Computed values

Pna2₁ ZnSiN₂(100) on a Pna2₁ ZnGeN₂(100) substrate
functional: r2SCAN+rVV10 with HSE06 band edges
barrier height for holes going from the film to the substrate: -0.439 eV
barrier height for electrons going from the substrate to the film: 1.18 eV